DFT results

Crystal & Space group & Theory & Remark & Result \\
\hline
SrNiIrP2 & #119 & r2SCAN meta-GGA & elastically unstable & elastic constant (C11) 176 GPa; elastic constant (C12) 49.1 GPa; elastic constant (C13) 65.5 GPa; elastic constant (C33) 106 GPa; elastic constant (C44) 24.0 GPa; elastic constant (C66) -3.2 GPa \\
ZnMnAl4Se8 & #5 & r2SCAN and HSE06 & - & elastic constant (C11) 75.8 GPa; elastic constant (C12) 34.2 GPa; elastic constant (C13) 13.0 GPa; elastic constant (C22) 64.7 GPa; elastic constant (C23) 34.2 GPa; elastic constant (C33) 75.9 GPa \\
SrGeO3 & #14 & r2SCAN meta-GGA & - & elastic constant (C46) -0.7 GPa \\
SrCa2Ni & C2/m & r2SCAN meta-GGA & - & elastic constant (C44) 10.4 GPa; elastic constant (C55) 12.1 GPa; elastic constant (C66) 13.2 GPa; elastic constant (C15) 6.7 GPa; elastic constant (C25) 0.4 GPa; elastic constant (C35) -1.5 GPa \\